DFT results

r2SCAN+rVV10 run on Gd7RuI12 (R-3) finished: band centre from the valence band top (filled shells, I 5p) = -4.42 eV
r2SCAN+rVV10 run on GeSeBr2 (Pnna) finished: band centre from the valence band top (filled shells, Br 4p) = -2.04 eV
r2SCAN+U run on Br6 Cs4 Pu1 (Cmce, orthorhombic) finished: band centre from the valence band top (filled shells, Br 4p) = -4.84 eV
r2SCAN+rVV10 run on Cl8 Cu2 Sn3 (C2/m, monoclinic) finished: band centre from the valence band top (filled shells, Cl 3p) = -3.79 eV
r2SCAN+rVV10 run on Cs2Hg2NpSe5 (P2/c) finished: band centre from the valence band top (filled shells, Np 5f) = -0.78 eV, electrons per atom (filled shells, Se 4p) = 4.8, band centre from the valence band top (filled shells, Se 4p) = -1.72 eV
r2SCAN meta-GGA run on Cu2 Hf1 Se2 Te1 (C2/m, monoclinic) finished: band centre from the valence band top (filled shells, Te 5p) = -2.83 eV, electrons per atom (filled shells, Se 4p) = 4.7, band centre from the valence band top (filled shells, Se 4p) = -3.69 eV
r2SCAN+rVV10 run on Rb2LiTlBr5 (Cmc21) finished: band centre from the valence band top (filled shells, Br 4p) = -2.10 eV